Within r2SCAN+rVV10, Bi3GaSe6 (space group Cmc21, no. 36) is found to have a gap slope with pressure of 23.3 meV/GPa, a theoretical gap slope with log volume of -1.18 eV, a theoretical least direct gap slope with log volume of -2.91 eV and a hydrostatic bulk modulus of 50.9 GPa. Within r2SCAN meta-GGA, KMnP (space group P4/nmm, no. 129) is found to have a gap slope with pressure of -47.2 meV/GPa, a theoretical gap slope with log volume of 1.40 eV, a log moment slope with log volume of 0.20 and a hydrostatic bulk modulus of 29.7 GPa. Within r2SCAN+U, MgFeVMo3O14 (space group P21, no. 4) is found to have a gap slope with pressure of 7.3 meV/GPa, a theoretical gap slope with log volume of -0.39 eV, a theoretical least direct gap slope with log volume of -0.16 eV, a log moment slope with log volume of 0.03 and a hydrostatic bulk modulus of 52.8 GPa. AgPd2AuF8 (space group P-1) was studied in r2SCAN+rVV10, where its gap slope with pressure equals -29.8 meV/GPa, its theoretical gap slope with log volume equals 1.52 eV, its theoretical least direct gap slope with log volume equals 1.22 eV, its log moment slope with log volume equals 0.43 and its hydrostatic bulk modulus equals 51.1 GPa. Zn5Se4S (space group R3m, no. 160) was studied in r2SCAN meta-GGA, where its gap slope with pressure equals 59.5 meV/GPa, its theoretical gap slope with log volume equals -4.02 eV, its theoretical least direct gap slope with log volume equals -4.02 eV and its hydrostatic bulk modulus equals 67.6 GPa. Within r2SCAN meta-GGA, K3VO2(SO4)2 (space group P21) is found to have a gap slope with pressure of 35.4 meV/GPa, a theoretical gap slope with log volume of -0.82 eV, a theoretical least direct gap slope with log volume of -0.78 eV and a hydrostatic bulk modulus of 23.2 GPa. Ba6Co5O15 (space group P1, no. 1) was studied in r2SCAN+U, where its gap slope with pressure equals -19.7 meV/GPa, its theoretical gap slope with log volume equals 2.09 eV, its theoretical least direct gap slope with log volume equals 2.04 eV, its log moment slope with log volume equals 0.61 and its hydrostatic bulk modulus equals 106 GPa. HgZn3O4 (space group Pmn21, no. 31) was studied in r2SCAN meta-GGA, where its gap slope with pressure equals -1.8 meV/GPa, its theoretical gap slope with log volume equals 0.24 eV, its theoretical least direct gap slope with log volume equals 0.24 eV and its hydrostatic bulk modulus equals 134 GPa. Within r2SCAN meta-GGA, K8(H6TeO6)(P8O24)·2H2O (space group P-1, no. 2) is found to have a gap slope with pressure of 103 meV/GPa, a theoretical gap slope with log volume of -2.82 eV, a theoretical least direct gap slope with log volume of -2.96 eV and a hydrostatic bulk modulus of 27.3 GPa. Sr2PdH4 (space group Pnma, no. 62) was studied in r2SCAN meta-GGA, where its gap slope with pressure equals 20.2 meV/GPa, its theoretical gap slope with log volume equals -0.99 eV, its theoretical least direct gap slope with log volume equals -1.11 eV and its hydrostatic bulk modulus equals 48.9 GPa. Gd2Te4SO14 (space group P-1, no. 2) was studied in r2SCAN meta-GGA, where its gap slope with pressure equals -18.3 meV/GPa, its theoretical gap slope with log volume equals 0.86 eV, its theoretical least direct gap slope with log volume equals 0.79 eV, its log moment slope with log volume equals 0.01 and its hydrostatic bulk modulus equals 47.0 GPa. Within r2SCAN meta-GGA, CaZnTi2O6 (space group C2/c, no. 15) is found to have a gap slope with pressure of 9.6 meV/GPa, a theoretical gap slope with log volume of -0.84 eV, a theoretical least direct gap slope with log volume of -0.80 eV and a hydrostatic bulk modulus of 87.5 GPa. Within r2SCAN+U, TlFeF4 (space group C2/c, no. 15) is found to have a gap slope with pressure of -101 meV/GPa, a theoretical gap slope with log volume of 3.71 eV, a theoretical least direct gap slope with log volume of 3.71 eV, a log moment slope with log volume of 0.00 and a hydrostatic bulk modulus of 36.8 GPa. ZnInAlSe4 (space group I-4, no. 82) was studied in r2SCAN+rVV10, where its gap slope with pressure equals 30.7 meV/GPa, its theoretical gap slope with log volume equals -1.33 eV, its theoretical least direct gap slope with log volume equals -1.33 eV and its hydrostatic bulk modulus equals 43.4 GPa. BaAg2GeSe2S2 (space group C2, no. 5) was studied in r2SCAN+rVV10, where its gap slope with pressure equals -38.7 meV/GPa, its theoretical gap slope with log volume equals 1.58 eV, its theoretical least direct gap slope with log volume equals 1.85 eV and its hydrostatic bulk modulus equals 40.8 GPa. Within r2SCAN+rVV10, La3AgSnSe7 (space group P63, no. 173) is found to have a gap slope with pressure of -37.5 meV/GPa, a theoretical gap slope with log volume of 2.08 eV, a theoretical least direct gap slope with log volume of 0.78 eV and a hydrostatic bulk modulus of 55.6 GPa. C14H14CuN4O8 (space group P-1) was studied in r2SCAN+rVV10, where its gap slope with pressure equals -18.7 meV/GPa, its theoretical gap slope with log volume equals 0.37 eV, its theoretical least direct gap slope with log volume equals -0.44 eV and its hydrostatic bulk modulus equals 19.8 GPa. Within r2SCAN meta-GGA, Ag3PO4 (space group C2/c, no. 15) is found to have a gap slope with pressure of -19.7 meV/GPa, a theoretical gap slope with log volume of 1.55 eV and a hydrostatic bulk modulus of 78.8 GPa. Within r2SCAN meta-GGA, In4Sn3O12 (space group P-1, no. 2) is found to have a gap slope with pressure of 44.7 meV/GPa, a theoretical gap slope with log volume of -8.09 eV, a theoretical least direct gap slope with log volume of -8.57 eV and a hydrostatic bulk modulus of 181 GPa. Within r2SCAN+U, Y2MnO4(AsO4) (space group I-4m2, no. 119) is found to have a gap slope with pressure of 10.0 meV/GPa, a theoretical gap slope with log volume of -1.34 eV, a theoretical least direct gap slope with log volume of -1.40 eV, a log moment slope with log volume of 0.23 and a hydrostatic bulk modulus of 134 GPa. Within r2SCAN meta-GGA, LiGaO2 (space group Pna21, no. 33) is found to have a gap slope with pressure of 29.1 meV/GPa, a theoretical gap slope with log volume of -2.76 eV, a theoretical least direct gap slope with log volume of -2.76 eV and a hydrostatic bulk modulus of 94.8 GPa. rock-salt CdS (space group Fm-3m, no. 225) was studied in r2SCAN meta-GGA, where its gap slope with pressure equals -0.4 meV/GPa, its theoretical gap slope with log volume equals 0.03 eV, its theoretical least direct gap slope with log volume equals -7.31 eV and its hydrostatic bulk modulus equals 82.5 GPa. As measured, CdS (P63mc) has a pressure slope of the gap of 45 meV/GPa (direct). As measured, CdS (hexagonal, P63mc) has a bulk modulus of 59 GPa (polycrystal, 293 K). Within r2SCAN+rVV10, C10H14B2CdCl4N2O4 (space group P-1, no. 2) is found to have a gap slope with pressure of 73.8 meV/GPa, a theoretical gap slope with log volume of -1.24 eV, a theoretical least direct gap slope with log volume of 0.96 eV and a hydrostatic bulk modulus of 16.8 GPa. Within r2SCAN+rVV10, C9H10HoN3O9 (space group P-1, no. 2) (remark: 4f levels left out) is found to have a gap slope with pressure of -67.0 meV/GPa, a theoretical gap slope with log volume of 1.54 eV, a theoretical least direct gap slope with log volume of 1.17 eV and a hydrostatic bulk modulus of 23.0 GPa. Within r2SCAN+rVV10, C14H15NO2S (space group P-1, no. 2) is found to have a gap slope with pressure of -44.8 meV/GPa, a theoretical gap slope with log volume of 0.52 eV and a hydrostatic bulk modulus of 11.5 GPa. Within r2SCAN+U, ludwigite-type Ni2CrO2(BO3) is found to have a gap slope with pressure of 1.6 meV/GPa, a theoretical gap slope with log volume of -0.31 eV, a theoretical least direct gap slope with log volume of -1.53 eV, a log moment slope with log volume of 0.11 and a hydrostatic bulk modulus of 197 GPa. Co7(TeO3)4Br6 (space group C2/c, no. 15) was studied in r2SCAN+U, where its gap slope with pressure equals -58.3 meV/GPa, its theoretical gap slope with log volume equals 1.83 eV, its theoretical least direct gap slope with log volume equals 1.65 eV, its log moment slope with log volume equals 0.05 and its hydrostatic bulk modulus equals 31.4 GPa. Within r2SCAN meta-GGA, HgBeSe2 (space group I-42d, no. 122) is found to have a gap slope with pressure of 46.0 meV/GPa, a theoretical gap slope with log volume of -2.91 eV, a theoretical least direct gap slope with log volume of -2.91 eV and a hydrostatic bulk modulus of 63.2 GPa. Within r2SCAN+rVV10, Cs2B12I12 (space group R-3, no. 148) is found to have a gap slope with pressure of -16.1 meV/GPa, a theoretical gap slope with log volume of 0.17 eV, a theoretical least direct gap slope with log volume of 0.02 eV and a hydrostatic bulk modulus of 10.5 GPa. Within r2SCAN+rVV10, Se2S (space group P1, no. 1) is found to have a gap slope with pressure of -244 meV/GPa, a theoretical gap slope with log volume of 3.11 eV, a theoretical least direct gap slope with log volume of 1.38 eV and a hydrostatic bulk modulus of 12.8 GPa. Within r2SCAN+rVV10, C15H23NO (space group C2) is found to have a gap slope with pressure of -97.6 meV/GPa, a theoretical gap slope with log volume of 1.00 eV, a theoretical least direct gap slope with log volume of 0.90 eV and a hydrostatic bulk modulus of 10.2 GPa. Within r2SCAN+U, TiV2O4 (space group Fd-3m, no. 227) is found to have a gap slope with pressure of -7.1 meV/GPa, a theoretical gap slope with log volume of 1.28 eV, a theoretical least direct gap slope with log volume of 1.09 eV, a log moment slope with log volume of 0.33 and a hydrostatic bulk modulus of 181 GPa.